r2SCAN run on Ru7Pt (Fmm2), uniaxial strain ∥ [010]: +2% finished: longest distance from Ru to its first shell of neighbours = 2.723 Å, mean transverse strain = -0.429 %